Simulation summary

We ran GGA-PBEsol on AgC<sub>2</sub>N<sub>3</sub> [Pnma] (at 8 GPa) and found that its direction-averaged hole mass m<sub>h</sub> (harmonic mean) is 1.701 m₀. When Sc2InGaO6 [P-3m1] is calculated with r2SCAN+D3(BJ), the direction-averaged hole mass m<sub>h</sub> (harmonic mean) is 0.802 m₀. We ran GGA-PBEsol on RbKNaSb [P-6m2] and found that its direction-averaged hole mass m<sub>h</sub> (harmonic mean) is 0.688 m₀, its G<sub>Hill</sub> is 9.05 GPa, its aggregate Young's modulus Y (VRH) is 22.43 GPa, its E − E(P-3m1) is 4.12 meV atom⁻¹ and its VRH Poisson's ratio is 0.239. When AgNCO [Cmcm] (at 8 GPa) is calculated with rev-vdW-DF2, the direction-averaged hole mass m<sub>h</sub> (harmonic mean) is 0.643 m₀. We ran TASK on Cd4S2SeTe [I-42m] and found that its direction-averaged hole mass m<sub>h</sub> (harmonic mean) is 0.376 m₀. When hexagonal Ge<sub>2</sub>Bi<sub>2</sub>Te<sub>5</sub> is calculated with r2SCAN+rVV10, the direction-averaged hole mass m<sub>h</sub> (harmonic mean) is 0.129 m₀. When CdBe<sub>3</sub>S<sub>2</sub>Te<sub>2</sub> [Pm] is calculated with AM05+U, the direction-averaged hole mass m<sub>h</sub> (harmonic mean) is 0.320 m₀. We ran vdW-DF-cx on Sr<sub>2</sub>TeI<sub>2</sub> [P-3m1] and found that its direction-averaged hole mass m<sub>h</sub> (harmonic mean) is 0.595 m₀, its G<sub>Hill</sub> is 9.37 GPa, its aggregate Young's modulus Y (VRH) is 23.80 GPa, its elastic modulus C<sub>11</sub> is 35.07 GPa and its elastic modulus C<sub>12</sub> is 11.91 GPa.